Calculated properties

Hf1 Mg1 Rh1 Ru1 (space group F-43m, #216); PET-MAD-S 1.6 (machine-learned potential); volume of the conventional unit cell: 251.6 Å³; number of atoms in the cell: 16
Na2WCl6 (space group P21/c); r2SCAN+rVV10; volume of the conventional unit cell: 419.2 Å³; number of atoms in the cell: 18
Ca2 K3 Pa1 Se6 (space group C2/m, #12); r2SCAN+rVV10; volume of the conventional unit cell: 701.5 Å³; number of formula units Z: 2; volume per atom: 29.23 Å³
GaSb24As7S48 (space group Cm); r2SCAN+rVV10; volume of the conventional unit cell (Z = 2): 3899 Å³
Mo1 Si6 W2 (space group C222, #21); SevenNet-0 (machine-learned potential); volume of the conventional unit cell: 245.2 Å³; number of atoms in the cell: 18
Mg1 S3 Se2 Zn4 (space group R3m, #160); PBEsol; volume of the conventional unit cell (hexagonal axes, 30 atoms): 634.5 Å³
Hf1 Pd1 Si2 (space group Pmc2_1, #26); r2SCAN; volume of the conventional unit cell (8 atoms): 131.0 Å³; volume per atom: 16.37 Å³
Co1 La1 Ni1 Si2 (space group I-4m2, #119); r2SCAN; volume of the conventional unit cell (Z = 2): 162.9 Å³
N2 Si3 Ti6 (space group C2/m, #12); PET-MAD-S 1.6 (machine-learned potential); volume of the conventional unit cell: 303.4 Å³; number of formula units Z: 2
ZnTe (zinc telluride) (space group F-43m, #216); CHGNet 0.3.0 (machine-learned potential); volume of the conventional unit cell: 237.4 Å³; number of formula units Z: 4
Al4 As1 B2 P5 (space group P3m1, #156); AM05; volume of the conventional unit cell: 214.2 Å³; number of atoms in the cell: 12
Rh1 Sc2 Zn1 (space group Fm-3m, #225); PET-OMAD-S (machine-learned potential); volume of the conventional unit cell: 270.8 Å³; number of atoms in the cell: 16
Nb2Mo2Co3 (space group P3m1); LDA; volume of the conventional unit cell: 92.87 Å³; number of formula units Z: 1; volume per atom: 13.27 Å³
β-hafnium oxide phosphate; r2SCAN; volume of the conventional unit cell: 679.1 Å³; number of atoms in the cell: 52; volume per atom: 13.06 Å³
α-Sr2VO4 (space group I4/mmm); r2SCAN; volume of the conventional unit cell: 182.9 Å³; number of formula units Z: 2
Sn6SiO8 (space group F-43m); r2SCANh; volume of the conventional unit cell (60 atoms): 1108 Å³
At1 Er1 O1 (space group P4/nmm, #129); r2SCAN+rVV10; volume of the conventional unit cell: 144.5 Å³; number of formula units Z: 2; volume per atom: 24.08 Å³
C2 La1 N1 Y2 (space group P-3m1, #164); PBEsol; volume of the conventional unit cell: 99.17 Å³; number of atoms in the cell: 6; volume per atom: 16.53 Å³
Cr1 Mn1 Se2 (space group P-3m1, #164); LDA (remark: not the ground state; doubtful: the cell isn't fully relaxed); volume of the conventional unit cell (4 atoms): 56.94 Å³; volume per atom: 14.24 Å³
Ag1 Au1 Ti2 (space group Pmma, #51); PBEsol; volume of the conventional unit cell: 130.8 Å³; number of atoms in the cell: 8; volume per atom: 16.35 Å³
La8Sb3AsTe4 (space group R-3m); r2SCAN+rVV10; volume of the conventional unit cell (hexagonal axes): 1615 Å³; number of formula units Z: 3
W3MoSi8 (space group C2/m); PBE; volume of the conventional unit cell: 329.4 Å³; number of formula units Z: 2
Li2 S4 Si1 Sn1 (space group I-42m, #121); r2SCAN+rVV10; volume of the conventional unit cell: 313.6 Å³; number of formula units Z: 2
P1 Sr2 (space group P-3m1, #164); r2SCAN+rVV10; volume of the conventional unit cell (3 atoms): 127.6 Å³; volume per atom: 42.52 Å³